When Ag₄Cu₃F₁₀ [Immm, No. 71] is calculated with r²SCAN+U, the mean Bader charge on silver atoms is 0.81 e, the mean Bader charge on copper atoms is 1.45 e and the mean Bader charge on fluorine atoms is -0.76 e. We ran r²SCAN+U on TlSrPuCl₆ [P-31c, No. 163] and found that its mean Bader charge on thallium atoms is 0.81 e, its mean Bader charge on strontium atoms is 1.64 e, its mean Bader charge on plutonium atoms is 2.07 e and its mean Bader charge on chlorine atoms is -0.75 e. We ran r2SCAN meta-GGA on InGa₂AlO₆ [C2/c, No. 15] and found that its mean Bader charge on indium atoms is 1.97 e, its mean Bader charge on gallium atoms is 1.94 e, its mean Bader charge on aluminum atoms is 2.60 e and its mean Bader charge on oxygen atoms is -1.41 e. When Rb4Ce3HfSe8 [R-3m] is calculated with r²SCAN+rVV10, the mean Bader charge on rubidium atoms is 0.78 e, the mean Bader charge on cerium atoms is 1.76 e, the mean Bader charge on hafnium atoms is 2.03 e and the mean Bader charge on selenium atoms is -1.30 e. When Ca2InSi2 [Cmmm] is calculated with r2SCAN meta-GGA, the mean Bader charge on calcium atoms is 1.35 e, the mean Bader charge on indium atoms is -0.78 e and the mean Bader charge on silicon atoms is -0.96 e. We ran r²SCAN+rVV10 on Rb₃TaS₄ [Pnma, No. 62] and found that its mean Bader charge on rubidium atoms is 0.83 e, its mean Bader charge on tantalum atoms is 2.05 e and its mean Bader charge on sulfur atoms is -1.13 e. We ran r2SCAN meta-GGA on ErCuS₂ [Pnma, No. 62] and found that its mean Bader charge on erbium atoms is 1.96 e, its mean Bader charge on copper atoms is 0.49 e and its mean Bader charge on sulfur atoms is -1.22 e. When Ho₃GaO₆ [Cmc2₁, No. 36] is calculated with r2SCAN meta-GGA, the mean Bader charge on holmium atoms is 2.19 e, the mean Bader charge on gallium atoms is 1.85 e and the mean Bader charge on oxygen atoms is -1.40 e. When C₁₂H₁₆N₆NiO₂S₂ [P-1, No. 2] is calculated with r²SCAN+rVV10, the mean Bader charge on nickel atoms is 1.36 e, the mean Bader charge on carbon atoms is 0.45 e, the mean Bader charge on oxygen atoms is -1.23 e, the mean Bader charge on nitrogen atoms is -1.34 e, the mean Bader charge on hydrogen atoms is 0.21 e and the mean Bader charge on sulfur atoms is 0.13 e. When C₁₂H₁₆Cl₄CuN₂ [C2/c, No. 15] is calculated with r²SCAN+rVV10, the mean Bader charge on nitrogen atoms is -1.35 e, the mean Bader charge on hydrogen atoms is 0.15 e, the mean Bader charge on copper atoms is 0.95 e, the mean Bader charge on carbon atoms is 0.16 e and the mean Bader charge on chlorine atoms is -0.65 e. When Ni₂CuZn [P4/mmm, No. 123] is calculated with r2SCAN meta-GGA, the mean Bader charge on nickel atoms is -0.13 e, the mean Bader charge on copper atoms is -0.01 e and the mean Bader charge on zinc atoms is 0.27 e. When Ca3PtAu2 [Cmmm] is calculated with r2SCAN meta-GGA, the mean Bader charge on calcium atoms is 1.38 e, the mean Bader charge on platinum atoms is -1.59 e and the mean Bader charge on gold atoms is -1.28 e. We ran r2SCAN meta-GGA on Rh2NiGa [Fm-3m] and found that its mean Bader charge on rhodium atoms is -0.46 e, its mean Bader charge on nickel atoms is 0.29 e and its mean Bader charge on gallium atoms is 0.63 e. When Hf₂Ta₄C₃As₃ [C2/c, No. 15] is calculated with r2SCAN meta-GGA, the mean Bader charge on hafnium atoms is 1.81 e, the mean Bader charge on tantalum atoms is 1.60 e, the mean Bader charge on carbon atoms is -2.06 e and the mean Bader charge on arsenic atoms is -1.29 e. We ran r²SCAN+rVV10 on Y₅As₄Te [C2/m, No. 12] and found that its mean Bader charge on yttrium atoms is 1.79 e, its mean Bader charge on arsenic atoms is -1.89 e and its mean Bader charge on tellurium atoms is -1.40 e. We ran r2SCAN meta-GGA on La₃Ga₂ [C2/c, No. 15] and found that its mean Bader charge on lanthanum atoms is 0.98 e and its mean Bader charge on gallium atoms is -1.47 e.